formula, symmetry, functional, total spin moment [μB per formula unit]
Ca2VO3, P-3m1, r²SCAN+U, 0.00
Am5As2O10Cl, "C2/m, No. 12", r2SCAN, 0.00